First-principles data

DFT (r2SCAN) predicts that CaMgGe₂P₄ (No. 82) has a volume of the conventional unit cell (Z = 2) of 365.8 Å³.

optB88-vdW gives WSSe (P-3m1) a cell volume V of 120.0 Å³ and a number of atoms in the cell of 6.

HSE06+D3 predicts that rhombohedral indium(II) selenide has a volume of the conventional unit cell (hexagonal axes, 12 atoms) of 361.3 Å³ and a volume per atom of 30.11 Å³.

DFT (PBE) predicts that NbNaO₂ (No. 156) has a unit-cell volume (8 atoms) of 93.08 Å³.

DFT (r2SCAN) predicts that Ga₃Au₄MgCa₂ (No. 115) has a conventional cell volume of 207.2 Å³ and a number of atoms in the cell of 10.

DFT (PBEsol) predicts that Mn₂LiKO₅ (No. 1) has a unit cell volume of 218.9 Å³ and a number of formula units Z of 2.

DFT (r2SCAN) predicts that ZnSn₂Cd₂Se₅ (No. 160) has a unit cell volume (hexagonal axes) of 906.7 Å³ and a number of formula units Z of 3.

DFT (PBE) predicts that hexagonal gallium mononitride has a volume of the conventional unit cell of 48.60 Å³ and a number of atoms in the cell of 4.

PET-OMat-S+D3(BJ) (machine-learned potential) gives He (helium) (No. 229) a unit cell volume of 22.24 Å³, a number of atoms in the cell of 2 and a volume per atom of 11.12 Å³.

DFT (r2SCAN) predicts that Fe5C2 (C2/c) has a unit cell volume (28 atoms) of 262.9 Å³.

r2SCAN+U gives FeCuSr₂O₆ (No. 225) a unit-cell volume (Z = 4) of 452.4 Å³.

r2SCAN+D3(BJ) gives Ge₃As₂P (No. 12) a cell volume V (Z = 4) of 541.6 Å³.

DFT (PBE) predicts that CsNbWO6 (Imma) has a volume of the unit cell of 577.0 Å³ and a number of formula units Z of 4.

PET-OMat-S (machine-learned potential) predicts that AgNiCo₃Nb (No. 160) has a volume of the conventional unit cell (hexagonal axes) of 230.5 Å³ and a number of formula units Z of 3.

r2SCAN+rVV10 gives C₈H₁₂CoN₂O₄S (No. 26) a unit cell volume of 495.6 Å³, a number of formula units Z of 2 and a volume per atom of 8.850 Å³.

DFT (PBE) gives Ga4AlAsPSb3 (P1) a unit cell volume of 266.3 Å³ and a number of formula units Z of 1.